r2SCAN gives K₂SrPbF₈ in P2/m, No. 10 a Sr NQCC (absolute value) of 64.6 MHz, a highest pure quadrupole resonance frequency of strontium of 10.5 MHz, a principal EFG component V_zz at the Pb site of 28.7 ×10²¹ V/m² and a lead electric field gradient (EFG) asymmetry parameter of 0.19.
r2SCAN predicts that Ba₂Pt₅Ge₄ in Cmce, No. 64 has a Ge NQCC (absolute value) of 38.5 MHz and a highest pure quadrupole resonance frequency of germanium of 6.35 MHz.
r2SCAN+U predicts that Gd₂MnCrO₆ in P2₁/c, No. 14 has a Cr NQCC (absolute value) of 12.3 MHz, a highest pure quadrupole resonance frequency of chromium of 6.21 MHz, a principal EFG component V_zz at the Mn site of 5.58 ×10²¹ V/m², a manganese electric field gradient (EFG) asymmetry parameter of 0.55, a Mn NQCC (absolute value) of 44.6 MHz and a highest pure quadrupole resonance frequency of manganese of 12.7 MHz.
r2SCAN+U gives Sr₂ScWO₆ in R3̄, No. 148 a Sc NQCC (absolute value) of 3.08 MHz, a highest pure quadrupole resonance frequency of scandium of 0.659 MHz, a principal EFG component V_zz at the W site of -26.1 ×10²¹ V/m², a tungsten electric field gradient (EFG) asymmetry parameter of 0.01, a principal EFG component V_zz at the O site of 1.83 ×10²¹ V/m² and an oxygen electric field gradient (EFG) asymmetry parameter of 0.55.
r2SCAN gives Ti₆O in P3̄1c, No. 163 an O NQCC (absolute value) of 0.109 MHz and a highest pure quadrupole resonance frequency of oxygen of 0.033 MHz.
r2SCAN+U gives LiCo(SO₄)(OH) in P2₁/c, No. 14 a Co NQCC (absolute value) of 92.9 MHz, a highest pure quadrupole resonance frequency of cobalt of 18.2 MHz, a principal EFG component V_zz at the H site of 3.73 ×10²¹ V/m², a hydrogen electric field gradient (EFG) asymmetry parameter of 0.02, a H NQCC (absolute value) of 0.258 MHz and a highest pure quadrupole resonance frequency of hydrogen of 0.195 MHz.
r2SCAN gives SrZrRuO₆ in P3̄1c, No. 163 a Zr NQCC (absolute value) of 19.7 MHz, a highest pure quadrupole resonance frequency of zirconium of 5.90 MHz, a principal EFG component V_zz at the Ru site of -3.22 ×10²¹ V/m², a ruthenium electric field gradient (EFG) asymmetry parameter of 0.00, a Ru NQCC (absolute value) of 35.8 MHz and a highest pure quadrupole resonance frequency of ruthenium of 10.7 MHz.
r2SCAN predicts that ZnIn2Ga6 in P2/m has an In NQCC (absolute value) of 119 MHz and a highest pure quadrupole resonance frequency of indium of 18.5 MHz.